First-principles data

monoclinic MgLiKO2 (No. 12) by r2SCAN meta-GGA -> quadrupole coupling size (Li) 0.136 MHz, highest NQR line (Li) 0.070 MHz, field gradient Vzz (Mg) 1.94 ×10²¹ V/m², field gradient's asymmetry (Mg) 0.34, quadrupole coupling size (Mg) 9.33 MHz, highest NQR line (Mg) 2.74 MHz
LaRu2Ga5 (Immm) by r2SCAN meta-GGA -> quadrupole coupling size (Ru) 57.6 MHz, highest NQR line (Ru) 17.2 MHz
monoclinic MnZnAg2O4 (No. 10) by r2SCAN+U -> quadrupole coupling size (Mn) 36.5 MHz, highest NQR line (Mn) 10.1 MHz
monoclinic MoMgF5 (No. 14) by r2SCAN+U -> quadrupole coupling size (Mo) 4.48 MHz, highest NQR line (Mo) 1.33 MHz
rhombohedral In4PtPd2Ba (No. 166) by r2SCAN meta-GGA -> quadrupole coupling size (Pd) 14.2 MHz, highest NQR line (Pd) 4.26 MHz
orthorhombic TiZrN (No. 59) by r2SCAN meta-GGA -> quadrupole coupling size (Ti) 28.2 MHz, highest NQR line (Ti) 6.03 MHz, field gradient Vzz (N) -1.07 ×10²¹ V/m², field gradient's asymmetry (N) 0.01, quadrupole coupling size (N) 0.527 MHz, highest NQR line (N) 0.397 MHz
tetragonal AlZnPd2Sr (No. 119) by r2SCAN meta-GGA -> quadrupole coupling size (Pd) 73.9 MHz, highest NQR line (Pd) 22.2 MHz, field gradient Vzz (Zn) 2.09 ×10²¹ V/m², field gradient's asymmetry (Zn) 0.00, quadrupole coupling size (Zn) 6.16 MHz, highest NQR line (Zn) 1.85 MHz
BaLaMn2O5 (P4/mmm) by r2SCAN+U -> quadrupole coupling size (La) 35.8 MHz, highest NQR line (La) 7.67 MHz, field gradient Vzz (Mn) -0.24 ×10²¹ V/m², field gradient's asymmetry (Mn) 0.00, quadrupole coupling size (Mn) 1.92 MHz, highest NQR line (Mn) 0.577 MHz
orthorhombic NiTiH3 (No. 63) by r2SCAN meta-GGA -> quadrupole coupling size (Ni) 7.44 MHz, highest NQR line (Ni) 3.72 MHz
orthorhombic ZrAsP (No. 62) by r2SCAN meta-GGA -> quadrupole coupling size (As) 174 MHz, highest NQR line (As) 87.1 MHz, field gradient Vzz (P) -1.79 ×10²¹ V/m², field gradient's asymmetry (P) 0.90
tetragonal ZnAu7Ba2 (No. 115) by r2SCAN meta-GGA -> quadrupole coupling size (Zn) 8.70 MHz, highest NQR line (Zn) 2.61 MHz
monoclinic CeSrNa2Cl8 (No. 10) by r2SCAN+rVV10 -> quadrupole coupling size (Sr) 71.7 MHz, highest NQR line (Sr) 11.7 MHz
orthorhombic NH3BH3 (No. 36) by r2SCAN+rVV10 -> quadrupole coupling size (B) 1.42 MHz, highest NQR line (B) 0.713 MHz
Cs2USBr5 (I4mm) by r2SCAN+U -> quadrupole coupling size (S) 1.75 MHz, highest NQR line (S) 0.877 MHz
triclinic V3K2CsF12 (No. 2) by r2SCAN+U -> quadrupole coupling size (K) 1.25 MHz, highest NQR line (K) 0.663 MHz
orthorhombic NiMg4La (No. 51) by r2SCAN meta-GGA -> quadrupole coupling size (Ni) 24.2 MHz, highest NQR line (Ni) 12.1 MHz